When CrCl (P4/nmm) is calculated with r2SCAN+U, the cell volume (Z = 2) is 86.20 Å³.
We ran DFT-PBE on lithium oxide (Pn-3m, no. 224) and found that its cell volume V (6 atoms) is 72.66 Å³ and its volume per atom is 12.11 Å³.
We ran DFT-r2SCAN on CsBa2Ta2O6(BO3) (Pmc2_1, no. 26) and found that its unit cell volume is 477.0 Å³, its number of formula units Z is 2 and its volume per atom is 15.90 Å³.
When MgTiIrZn (F-43m, no. 216) is calculated with SG4, the volume of the unit cell is 238.7 Å³ and the number of formula units Z is 4.
When Li2ThP2 (P-3m1, no. 164) is calculated with r2SCAN+rVV10, the unit-cell volume (Z = 1) is 102.9 Å³.
When rutile hafnium oxide is calculated with WC, the cell volume is 74.51 Å³ and the number of atoms in the cell is 6.
We ran DFT-PBEsol on Ga2S3 (Cm) and found that its unit cell volume is 470.7 Å³, its number of formula units Z is 4 and its volume per atom is 23.53 Å³.
We ran r2SCAN-L on Cu2NiCo (P4/mmm, no. 123) and found that its volume of the conventional unit cell (4 atoms) is 45.41 Å³.
When YAgAs2 (P4/nmm) is calculated with DFT-PBE, the cell volume (8 atoms) is 165.4 Å³.
We ran optB88-vdW on Y6Al2N (Fm-3m, no. 225) and found that its unit cell volume is 873.9 Å³, its number of formula units Z is 4 and its volume per atom is 24.28 Å³.
We ran r2SCAN+U on Y2NiF8 (C2/m) and found that its unit-cell volume (Z = 2) is 285.8 Å³ and its volume per atom is 12.99 Å³.
We ran r2SCAN+rVV10 on Li3Cd20VSe24 (R3, no. 146) and found that its cell volume (hexagonal axes, Z = 3) is 3966 Å³ and its volume per atom is 27.54 Å³.
We ran DFT-PBEsol on CdZnSe2 (P3m1) and found that its unit-cell volume (16 atoms) is 404.7 Å³.
When GaAl4As2Sb3 (I-4m2, no. 119) is calculated with TM, the unit cell volume is 526.8 Å³ and the number of formula units Z is 2.
We ran DFT-r2SCAN on Ag2Cr2SnS6 (C2/c, no. 15) and found that its unit cell volume is 977.3 Å³ and its number of atoms in the cell is 44.
When TiV4Fe (C2/m, no. 12) is calculated with DFT-r2SCAN, the unit cell volume (Z = 2) is 163.6 Å³.
We ran DFT (LDA) on GaAl (Aem2, no. 39) and found that its conventional cell volume (8 atoms) is 150.9 Å³.
When Ru2MoSi6 (I4/mmm, no. 139) is calculated with DFT-r2SCAN, the conventional cell volume is 236.5 Å³, the number of atoms in the cell is 18 and the volume per atom is 13.14 Å³.
We ran optB86b-vdW on GaTeI (Pnnm, no. 58) and found that its unit cell volume is 414.0 Å³ and its number of formula units Z is 4.
We ran DFT (LDA) on Cd4ZnSTe4 (R3m, no. 160) and found that its volume of the unit cell (hexagonal axes) is 910.7 Å³ and its number of formula units Z is 3.
When Rh2ZrAl (Fm-3m, no. 225) is calculated with DFT-r2SCAN, the unit-cell volume is 249.6 Å³ and the number of formula units Z is 4.
We ran PET-MAD-S 1.6+D3(BJ) (machine-learned potential) on CsK2At3 (P-3m1) and found that its unit cell volume (6 atoms) is 314.9 Å³ and its volume per atom is 52.48 Å³.
When Ag2HgSnSe2S2 (Fmm2) is calculated with r2SCAN+rVV10, the unit cell volume (32 atoms) is 829.4 Å³.
We ran DFT-r2SCAN on RhPt5Sn2 (I4mm) and found that its cell volume V is 771.4 Å³ and its number of atoms in the cell is 48.